Computed values

## In2TeO6 (indium tellurate) (Pnnm, orthorhombic)
DFT-r2SCAN results
F_vib including zero-point energy at 50 K: 70 meV/atom
F_vib including zero-point energy at 100 K: 68 meV/atom
F_vib including zero-point energy at 200 K: 59 meV/atom
F_vib including zero-point energy at 298 K: 44 meV/atom
F_vib including zero-point energy at 600 K: -40 meV/atom
F_vib including zero-point energy at 1000 K: -206 meV/atom

## CsCeCuS3 (Cmcm)
r2SCAN+rVV10 results
F_vib including zero-point energy at 50 K: 30 meV/atom
F_vib including zero-point energy at 100 K: 25 meV/atom
F_vib including zero-point energy at 200 K: 4 meV/atom
F_vib including zero-point energy at 298 K: -28 meV/atom
F_vib including zero-point energy at 600 K: -168 meV/atom
F_vib including zero-point energy at 1000 K: -413 meV/atom

## CdSe (P63mc)
r2SCAN+rVV10 results
F_vib including zero-point energy at 50 K: 21 meV/atom
F_vib including zero-point energy at 100 K: 14 meV/atom
F_vib including zero-point energy at 200 K: -15 meV/atom
F_vib including zero-point energy at 298 K: -55 meV/atom
F_vib including zero-point energy at 600 K: -220 meV/atom
F_vib including zero-point energy at 1000 K: -500 meV/atom

## CrHfNbO6 (P4_2nm, tetragonal)
r2SCAN+U results
F_vib including zero-point energy at 50 K: 70 meV/atom
F_vib including zero-point energy at 100 K: 69 meV/atom
F_vib including zero-point energy at 200 K: 61 meV/atom
F_vib including zero-point energy at 298 K: 46 meV/atom
F_vib including zero-point energy at 600 K: -34 meV/atom
F_vib including zero-point energy at 1000 K: -196 meV/atom

## Ba2SiS4 (barium thiosilicate) (Pnma, orthorhombic)
r2SCAN+rVV10 results
F_vib including zero-point energy at 50 K: 37 meV/atom
F_vib including zero-point energy at 100 K: 33 meV/atom
F_vib including zero-point energy at 200 K: 12 meV/atom
F_vib including zero-point energy at 298 K: -19 meV/atom
F_vib including zero-point energy at 600 K: -154 meV/atom
F_vib including zero-point energy at 1000 K: -391 meV/atom

## ClRhTe (C2/m, monoclinic)
r2SCAN+rVV10 results
F_vib including zero-point energy at 50 K: 30 meV/atom
F_vib including zero-point energy at 100 K: 27 meV/atom
F_vib including zero-point energy at 200 K: 8 meV/atom
F_vib including zero-point energy at 298 K: -22 meV/atom
F_vib including zero-point energy at 600 K: -157 meV/atom
F_vib including zero-point energy at 1000 K: -394 meV/atom

## Li5O6Re (C2/m, monoclinic)
DFT-r2SCAN results
F_vib including zero-point energy at 50 K: 74 meV/atom
F_vib including zero-point energy at 100 K: 73 meV/atom
F_vib including zero-point energy at 200 K: 67 meV/atom
F_vib including zero-point energy at 298 K: 54 meV/atom
F_vib including zero-point energy at 600 K: -19 meV/atom
F_vib including zero-point energy at 1000 K: -171 meV/atom

## AgAsO2 (C2, monoclinic)
DFT-r2SCAN results
F_vib including zero-point energy at 50 K: 53 meV/atom
F_vib including zero-point energy at 100 K: 49 meV/atom
F_vib including zero-point energy at 200 K: 33 meV/atom
F_vib including zero-point energy at 600 K: -109 meV/atom
F_vib including zero-point energy at 1000 K: -319 meV/atom

## FIrO2 (Cc, monoclinic)
DFT-r2SCAN results
F_vib including zero-point energy at 50 K: 69 meV/atom
F_vib including zero-point energy at 100 K: 68 meV/atom
F_vib including zero-point energy at 200 K: 59 meV/atom
F_vib including zero-point energy at 298 K: 44 meV/atom
F_vib including zero-point energy at 600 K: -40 meV/atom
F_vib including zero-point energy at 1000 K: -205 meV/atom

## C2H13B11KNO (C2/m, monoclinic)
r2SCAN+rVV10 results
F_vib including zero-point energy at 50 K: 190 meV/atom
F_vib including zero-point energy at 100 K: 189 meV/atom
F_vib including zero-point energy at 200 K: 185 meV/atom
F_vib including zero-point energy at 298 K: 178 meV/atom
F_vib including zero-point energy at 600 K: 137 meV/atom
F_vib including zero-point energy at 1000 K: 45 meV/atom

## Bi2BrNdO4 (P4/mmm, tetragonal)
DFT-r2SCAN results
F_vib including zero-point energy at 50 K: 45 meV/atom
F_vib including zero-point energy at 100 K: 41 meV/atom
F_vib including zero-point energy at 200 K: 25 meV/atom
F_vib including zero-point energy at 298 K: -1 meV/atom
F_vib including zero-point energy at 600 K: -120 meV/atom
F_vib including zero-point energy at 1000 K: -335 meV/atom

## F6SrVZn (P312, trigonal)
r2SCAN+U results
F_vib including zero-point energy at 50 K: 46 meV/atom
F_vib including zero-point energy at 100 K: 43 meV/atom
F_vib including zero-point energy at 200 K: 29 meV/atom
F_vib including zero-point energy at 298 K: 6 meV/atom
F_vib including zero-point energy at 600 K: -104 meV/atom
F_vib including zero-point energy at 1000 K: -309 meV/atom

## O6PdTeZn (P-31c, trigonal)
DFT-r2SCAN results
F_vib including zero-point energy at 50 K: 73 meV/atom
F_vib including zero-point energy at 100 K: 72 meV/atom
F_vib including zero-point energy at 200 K: 64 meV/atom
F_vib including zero-point energy at 298 K: 50 meV/atom
F_vib including zero-point energy at 600 K: -29 meV/atom
F_vib including zero-point energy at 1000 K: -188 meV/atom

## Cr3NiS6 (R-3, rhombohedral)
DFT-r2SCAN results
F_vib including zero-point energy at 50 K: 43 meV/atom
F_vib including zero-point energy at 100 K: 41 meV/atom
F_vib including zero-point energy at 200 K: 28 meV/atom
F_vib including zero-point energy at 298 K: 6 meV/atom
F_vib including zero-point energy at 600 K: -104 meV/atom
F_vib including zero-point energy at 1000 K: -307 meV/atom

## FeMnO6Sb (P4_2nm, tetragonal)
r2SCAN+U results
F_vib including zero-point energy at 50 K: 76 meV/atom
F_vib including zero-point energy at 100 K: 75 meV/atom
F_vib including zero-point energy at 200 K: 69 meV/atom
F_vib including zero-point energy at 298 K: 57 meV/atom
F_vib including zero-point energy at 600 K: -16 meV/atom
F_vib including zero-point energy at 1000 K: -167 meV/atom

## TiGe2 (titanium digermanide) (P6_222, hexagonal)
DFT-r2SCAN results
F_vib including zero-point energy at 50 K: 33 meV/atom
F_vib including zero-point energy at 100 K: 31 meV/atom
F_vib including zero-point energy at 200 K: 14 meV/atom
F_vib including zero-point energy at 298 K: -12 meV/atom
F_vib including zero-point energy at 600 K: -138 meV/atom
F_vib including zero-point energy at 1000 K: -363 meV/atom